First-principles data

| crystal | space group | theory | result |
|---|---|---|---|
| In2AlNP2 | Imm2 | r²SCAN+D3(BJ) | unit cell volume (12 atoms) 234.3 Å³ |
| Co4NiPtAl6 | C2/m | r²SCAN | conventional cell volume 289.3 Å³; number of formula units Z 2; volume per atom 12.06 Å³ |
| AlGa2N3 | Imm2 | PBEsol | unit-cell volume 132.8 Å³; number of atoms in the cell 12 |
| Sn8TeS7 | Cm | rev-vdW-DF2 | cell volume (32 atoms) 829.5 Å³ |
| Ba16LaBi8In7O48 | Fm-3m | r²SCANh | unit cell volume (320 atoms) 4880 Å³ |
| HfS2I2 | C2/m | r²SCAN+D4 | unit cell volume 635.4 Å³; number of formula units Z 4 |
| La2NiVO6 | P21/c | r²SCAN | unit-cell volume (Z = 2) 237.2 Å³ |
| NbV6Mo2 | C2/m | r²SCAN+D3(BJ)-ATM+SOC | conventional cell volume 255.4 Å³; number of formula units Z 2 |
| SrNi2Sn2 | I4/mmm | PBEsol | unit-cell volume 209.6 Å³; number of atoms in the cell 10; volume per atom 20.96 Å³ |
| SbSeBr | P63mc | r²SCAN+D3(BJ) | cell volume (Z = 2) 179.1 Å³ |
| CaMgAu2 | C2/m | PET-OMat-S (machine-learned potential) | conventional cell volume (8 atoms) 178.4 Å³ |
| ZnSnBi2 | Pmmn | r²SCAN | cell volume (Z = 2) 220.0 Å³ |
| CoAgCu2Al6 | P3m1 | r²SCAN | unit cell volume (10 atoms) 148.7 Å³ |
| Pb3SeTe2 | P-3m1 | PBEsol | unit cell volume 188.9 Å³; number of atoms in the cell 6; volume per atom 31.48 Å³ |
| W2TaS2Se2Te2 | P3m1 | rev-vdW-DF2 | unit-cell volume 197.1 Å³; number of formula units Z 1; volume per atom 21.90 Å³ |
| NbOBr2 | C2 | r²SCAN+rVV10 | unit cell volume 365.3 Å³; number of formula units Z 4 |
| ZrMnZn11 | C2/m | r²SCAN | cell volume (Z = 2) 381.9 Å³; volume per atom 14.69 Å³ |
| Nb2CuSi2 | P4/mbm | r²SCAN | cell volume (10 atoms) 147.3 Å³; volume per atom 14.73 Å³ |
| CsAu(IO3)4 | C2 | r²SCAN | conventional cell volume (36 atoms) 632.5 Å³ |
| MgSb2S4 | C2/m | r²SCAN+rVV10 | cell volume V (Z = 2) 361.3 Å³ |
| Li22Mg5Mn4N18 | P1 | r²SCANh | cell volume V (Z = 1) 482.2 Å³; volume per atom 9.840 Å³ |
| V2BC | Cmcm | r²SCAN | volume of the conventional unit cell 145.4 Å³; number of formula units Z 4; volume per atom 9.090 Å³ |
| CaNi2B | P6222 | PBE | unit-cell volume 162.7 Å³; number of atoms in the cell 12 |
| Ga5P2As2Sb | I-4m2 | SOGGA | cell volume 448.2 Å³; number of atoms in the cell 20 |